First-principles data

r2SCAN run on monoclinic CdPb₂SnTe₄ (P2/m, monoclinic) finished: E_form = -0.41 eV/atom
N12 run on trigonal CsMgBiCl₆ (P312, trigonal), at 3 GPa finished: average volume per atom = 29.3 Å3/atom